Task: estimate the GGA-PBEsol result for a Si-on-In substitution in Ga3InP3Sb (Pm, no. 6) (1 in 4) (remark: doubtful).
Answer: substitutional energy 0.32 eV

Task: estimate the HSE result for a Te-on-S substitution (site 1 of 3) in CuY3SiS7 (P63, no. 173) (1 in 28) (remark: doubtful: it includes the strain energy of another functional's geometry).
Answer: substitutional energy 1.64 eV

Task: estimate the GGA-PBEsol result for Mn substituting for Ag in BaAgTeF (P4/nmm) (1 in 8).
Answer: substitutional energy 1.31 eV

Task: estimate the GGA-PBEsol result for a Zn-on-Ag substitution in lanthanum silver molybdenum oxide LaAgMo2O8 (I-4, no. 82) (1 in 4).
Answer: substitutional energy -0.28 eV

Q: What does r²SCAN give for a Ru-on-Co substitution in titanium cobalt boride Ti2Co6B (Fm-3m, no. 225) (1 in 24) (remark: doubtful)?
A: The substitutional energy is -0.16 eV.

Task: estimate the PET-OMat-S+D3(BJ) (machine-learned potential) result for Hg substituting for Al in AlSb (Pa-3) (1 in 16).
Answer: substitutional energy 0.35 eV

Task: estimate the PBEsol+D3(BJ) result for I substituting for Te (site 3 of 3) in MgZn2Te3 (Cc) (1 in 18) (remark: doubtful: it includes the strain energy of another functional's geometry).
Answer: substitutional energy 0.96 eV

Q: What does MACE-MPA-0 (machine-learned potential) give for a Na-on-Sr substitution in SrIrRh2Ga4 intermetallic (R-3m, no. 166) (1 in 4)?
A: The substitutional energy is 1.36 eV.

Q: What does r2SCAN+SOC give for Sn substituting for Al (site 2 of 2) in In4GaAl3P8 (Cm) (1 in 6) (remark: doubtful: it includes the strain energy of another functional's geometry)?
A: The substitutional energy is 2.40 eV.

Q: What does SevenNet-l3i5 (machine-learned potential) give for a Nb-on-Zr substitution in HfZrAl4 intermetallic (F-43m, no. 216) (1 in 4)?
A: The substitutional energy is 0.67 eV.

Task: estimate the HSE result for a Zr-on-vanadium substitution in VCo3 intermetallic (Pm-3m, no. 221) (1 in 8).
Answer: substitutional energy -0.02 eV

Q: What does optB88-vdW give for Ba substituting for Sr in SrMg4Ge3 (P4/mmm) (1 in 4) (remark: doubtful: it includes the strain energy of another functional's geometry)?
A: The substitutional energy is -0.26 eV.

Task: estimate the rVV10 result for a S-on-Se substitution (site 1 of 4) in Pt5Se8Te2 (P-1, no. 2) (1 in 16).
Answer: substitutional energy -0.12 eV

Task: estimate the MS-PBEl result for a Ta-on-Hf substitution in hafnium titanium germanide HfTiGe (P31m, no. 157) (1 in 9) (remark: doubtful: it includes the strain energy of another functional's geometry).
Answer: substitutional energy 0.54 eV

Task: estimate the r²SCAN result for V substituting for Ti in TiMo2Si2C5 (R3m) (1 in 4).
Answer: substitutional energy 0.36 eV

Task: estimate the r2SCAN+D3(BJ)-ATM+SOC result for a Pt-on-Ag substitution in Ca4AuAg2 intermetallic (R-3m, no. 166) (1 in 8) (remark: doubtful: it includes the strain energy of another functional's geometry).
Answer: substitutional energy -1.63 eV

Q: What does SevenNet-0 (machine-learned potential) give for Tl substituting for In (9-fold site) in La3NiIn5 (P31m) (1 in 15)?
A: The substitutional energy is 0.25 eV.

Q: What does SCAN+rVV10 give for a S-on-Se substitution in Y6P3TeSe2 (P-1, no. 2) (1 in 6) (remark: doubtful: it includes the strain energy of another functional's geometry)?
A: The substitutional energy is -0.38 eV.

Task: estimate the rVV10 result for Hg substituting for Al in L12 TiAl3 (Pm-3m) (1 in 24) (remark: doubtful: it includes the strain energy of another functional's geometry).
Answer: substitutional energy 0.87 eV

Q: What does GGA-PBEsol give for an I-on-Se substitution (next to 1 Ca and 3 Mo) in Chevrel phase Mo6CaSe8 (1 in 16)?
A: The substitutional energy is 0.69 eV.

Task: estimate the HSE result for a Cd-on-Au substitution (10-fold site) in Au2Cu2Sn intermetallic (I4mm, no. 107) (1 in 10) (remark: doubtful: it includes the strain energy of another functional's geometry).
Answer: substitutional energy 0.14 eV

Q: What does r2SCAN+D3(BJ)-ATM give for Hg substituting for In (site 2 of 2) in In3AlSb4 (I-42m) (1 in 12)?
A: The substitutional energy is 1.03 eV.

Q: What does PET-OMAD-S (machine-learned potential) give for a Te-on-S substitution (next to 1 Mo and 2 Nb) in a sheet of MoNbS2Se2 (1 in 12)?
A: The substitutional energy is 1.00 eV.

Task: estimate the PET-OMat-S (machine-learned potential) result for a Zn-on-Mg substitution in Mg2TaPt3 intermetallic (P4/mmm, no. 123) (1 in 8).
Answer: substitutional energy 0.42 eV